We ran r2SCAN+rVV10 on CsNpAu2Sb2 [P-3m1, no. 164] and found that its energy above hull is 0.0 meV/atom, its cohesive energy is 3.82 eV/atom, its states at Fermi level is 0.13 per eV per atom, its unenhanced Sommerfeld coefficient is 1.80 mJ/(mol K²) and its density is 9.11 g/cm³.
We ran r2SCAN on BaLa2Co [P-3m1] and found that its energy above hull is 86 meV/atom, its cohesive energy is 3.61 eV/atom, its states at Fermi level is 0.68 per eV per atom, its unenhanced Sommerfeld coefficient is 6.44 mJ/(mol K²) and its density is 5.31 g/cm³.
We ran r2SCAN on LaAgOS [Cmme] and found that its lowest optical phonon at the zone centre (negative if imaginary) is 21.91 cm⁻¹, its mean linear thermal expansion coefficient at 300 K is 11.77 10⁻⁶/K, its mean Grüneisen parameter at 300 K is 1.422, its heat capacity at constant pressure at 300 K is 91.44 J/(mol K) and its entropy at 298.15 K is 129.04 J/(mol K).
We ran PBEsol+DMFT on Cu2AuGaSe4 [I-42m, no. 121] (-2% biaxial strain in the (100) plane) and found that its electronic heat capacity coefficient γ is 12.184 mJ/(mol K²).
We ran r2SCAN+rVV10, harmonic, at constant volume on AgCu2SbTe4 [I-42m, no. 121] and found that its harmonic heat capacity at 298 K by r2SCAN is 193.6 J/(mol K).
When Ca4PtSn3 [Pmm2, no. 25] is calculated with r2SCAN, the energy above hull is 85 meV/atom, the cohesive energy is 3.74 eV/atom, the states at Fermi level is 0.56 per eV per atom, the unenhanced Sommerfeld coefficient is 10.48 mJ/(mol K²), the density is 5.11 g/cm³ and the formation energy with spin-orbit coupling is -0.756 eV/atom.
When ScTi3Fe8 [R3m, no. 160] is calculated with r2SCAN, the energy above hull is 1 meV/atom, the cohesive energy is 4.83 eV/atom, the states at Fermi level is 0.54 per eV per atom, the unenhanced Sommerfeld coefficient is 15.2 mJ/(mol K²) and the density is 6.45 g/cm³.
We ran r2SCAN+rVV10 on Ca6Se5S [C2/m] and found that its isochoric heat capacity (50 K) is 79 J/(mol K), its isochoric heat capacity (100 K) is 193 J/(mol K), its isochoric heat capacity (200 K) is 265 J/(mol K), its isochoric heat capacity (298 K) is 283 J/(mol K), its isochoric heat capacity (600 K) is 295 J/(mol K) and its isochoric heat capacity (1000 K) is 298 J/(mol K).
We ran PBEsol+DMFT on NaNiTl2F6 [I4/mmm, no. 139] (on the lattice of NaPdTl2F6) and found that its electronic heat capacity coefficient γ is 8.33 mJ/(mol K²).
When TmPtP [P-6m2] is calculated with r2SCAN (remark: 4f levels left out), the energy above hull is 0.0 meV/atom, the states at Fermi level is 0.33 per eV per atom, the unenhanced Sommerfeld coefficient is 2.37 mJ/(mol K²), the density is 11.93 g/cm³ and the formation energy with spin-orbit coupling is -1.481 eV/atom.
When W3Nb [Ama2, no. 40] is calculated with PBEsol+DMFT, the electronic heat capacity coefficient γ is 7.416 mJ/(mol K²).
We ran r2SCAN on W3Mn20C6 [R-3m, no. 166] and found that its energy above hull is 167 meV/atom, its cohesive energy is 4.54 eV/atom, its states at Fermi level is 0.61 per eV per atom, its unenhanced Sommerfeld coefficient is 41.5 mJ/(mol K²), its density is 9.15 g/cm³ and its formation energy with spin-orbit coupling is 0.092 eV/atom.
We ran PBEsol+DMFT on Ni3Ag [I4/mmm, no. 139] and found that its electronic heat capacity coefficient γ is 71.92 mJ/(mol K²).
When BaMg4Ge3 [P4/mmm] is calculated with PET-OMAD-S (machine-learned potential), the lowest optical phonon at the zone centre (negative if imaginary) is 70.81 cm⁻¹, the mean linear thermal expansion coefficient at 300 K is 19.61 10⁻⁶/K, the mean Grüneisen parameter at 300 K is 1.607, the heat capacity at constant pressure at 300 K is 193.76 J/(mol K) and the entropy at 298.15 K is 276.72 J/(mol K).
When Nb3Rh3Ir2 [Pmmm, no. 47] is calculated with r2SCAN, the energy above hull is 28 meV/atom, the cohesive energy is 6.79 eV/atom, the states at Fermi level is 0.76 per eV per atom, the unenhanced Sommerfeld coefficient is 14.32 mJ/(mol K²), the density is 13.27 g/cm³ and the formation energy with spin-orbit coupling is -0.556 eV/atom.
When SrWF5 [C2/c, no. 15] is calculated with r2SCAN+U, the vibrational entropy (50 K) is 27.3 J/(mol K), the vibrational entropy (100 K) is 74.9 J/(mol K), the vibrational entropy (200 K) is 154.0 J/(mol K), the vibrational entropy (298 K) is 211.4 J/(mol K), the vibrational entropy (600 K) is 324.8 J/(mol K) and the vibrational entropy (1000 K) is 411.6 J/(mol K).
We ran PBEsol+DMFT on VRuCu2 [P4/mmm] and found that its electronic heat capacity coefficient γ is 10.184 mJ/(mol K²).
When the (11-20) surface of Y2Ni2Se [R-3m] (7.8 Å film) is calculated with PBEsol+DMFT, the electronic heat capacity coefficient γ is 7.365 mJ/(mol K²).
When Fe2MnSi [Fm-3m] is calculated with r2SCAN, the isochoric heat capacity (50 K) is 6.8 J/(mol K), the isochoric heat capacity (100 K) is 35.6 J/(mol K), the isochoric heat capacity (200 K) is 73.2 J/(mol K), the isochoric heat capacity (298 K) is 86.4 J/(mol K), the isochoric heat capacity (600 K) is 96.0 J/(mol K) and the isochoric heat capacity (1000 K) is 98.4 J/(mol K).
When amorphous Se59Te27As14 is calculated with r2SCAN+rVV10 (remark: a learned potential made the glass), the vibrational entropy at 300 K is 5.51 k_B per atom and the zero-point energy is 22.3 meV/atom.
When Cs4CdNi3F12 [R-3m, no. 166] is calculated with r2SCAN+U, the vibrational entropy (50 K) is 74 J/(mol K), the vibrational entropy (100 K) is 212 J/(mol K), the vibrational entropy (200 K) is 448 J/(mol K), the vibrational entropy (298 K) is 620 J/(mol K), the vibrational entropy (600 K) is 948 J/(mol K) and the vibrational entropy (1000 K) is 1198 J/(mol K).
We ran r2SCAN on FeNiRuGe [F-43m, no. 216] and found that its energy above hull is 102 meV/atom, its cohesive energy is 4.99 eV/atom, its states at Fermi level is 1.18 per eV per atom, its unenhanced Sommerfeld coefficient is 11.12 mJ/(mol K²) and its density is 9.51 g/cm³.
We ran r2SCAN on Ta3Ru [Immm] and found that its energy above hull is 29 meV/atom, its cohesive energy is 7.83 eV/atom, its states at Fermi level is 0.46 per eV per atom, its unenhanced Sommerfeld coefficient is 4.36 mJ/(mol K²), its density is 15.94 g/cm³ and its formation energy with spin-orbit coupling is -0.294 eV/atom.
When Zr2TaC2 [C2/c] is calculated with r2SCAN, the isochoric heat capacity (50 K) is 16.0 J/(mol K), the isochoric heat capacity (100 K) is 46.0 J/(mol K), the isochoric heat capacity (200 K) is 79.5 J/(mol K), the isochoric heat capacity (298 K) is 97.5 J/(mol K), the isochoric heat capacity (600 K) is 116.5 J/(mol K) and the isochoric heat capacity (1000 K) is 121.5 J/(mol K).